crystal & space group & theory & result \\
\hline
CuHg2GaTe4 & I-42m & r2SCAN+rVV10 & nearest-neighbour Cu–Te distance 2.58 angstrom; nearest-neighbour Ga–Te distance 2.65 angstrom; nearest-neighbour Hg–Te distance 2.81 angstrom \\
FeBr2Cl & No. 44 & r2SCAN+U+rVV10 & nearest-neighbour Fe–Cl distance 2.17 angstrom; nearest-neighbour Fe–Br distance 2.52 angstrom \\
MgPdAg & Cm & r²SCAN & nearest-neighbour Mg–Pd distance 2.75 angstrom; nearest-neighbour Mg–Ag distance 2.77 angstrom; closest Ag–Ag contact distance 2.78 angstrom \\
Mg7Bi5 & No. 12 & r2SCAN+rVV10 & nearest-neighbour Mg–Bi distance 2.84 angstrom \\
CaCuMg14O16 & No. 47 & r²SCAN & nearest-neighbour Cu–O distance 1.95 angstrom; nearest-neighbour Mg–O distance 2.03 angstrom; nearest-neighbour Ca–O distance 2.13 angstrom \\
Na3TlPa2Se6 & No. 12 & r2SCAN+rVV10 & nearest-neighbour Pa–Se distance 2.71 angstrom; nearest-neighbour Na–Se distance 2.91 angstrom; nearest-neighbour Tl–Se distance 3.18 angstrom \\
Cs4GeS4 & No. 137 & r2SCAN+rVV10 & nearest-neighbour Ge–S distance 2.23 angstrom; nearest-neighbour Cs–S distance 3.49 angstrom \\
ZnIn6Sn & No. 12 & r²SCAN & closest In–In contact distance 3.01 angstrom; nearest-neighbour Zn–In distance 3.01 angstrom; nearest-neighbour Zn–Sn distance 3.05 angstrom \\
C12H12N2Te2 & No. 2 & r2SCAN+rVV10 & nearest-neighbour C–H distance 1.08 angstrom; nearest-neighbour C–N distance 1.33 angstrom; closest C–C contact distance 1.38 angstrom; nearest-neighbour C–Te distance 2.13 angstrom \\
Pu3SnH & Pm-3m & r²SCAN & nearest-neighbour Pu–H distance 2.42 angstrom; nearest-neighbour Pu–Sn distance 3.42 angstrom \\
SrHgGa2Cl8 & No. 148 & r2SCAN+rVV10 & nearest-neighbour Ga–Cl distance 2.12 angstrom; nearest-neighbour Sr–Cl distance 2.91 angstrom; nearest-neighbour Hg–Cl distance 3.63 angstrom \\
La2TiZnSb2O2 & No. 115 & r²SCAN & nearest-neighbour La–O distance 2.40 angstrom; nearest-neighbour Ti–Sb distance 2.75 angstrom; nearest-neighbour Zn–Sb distance 2.75 angstrom \\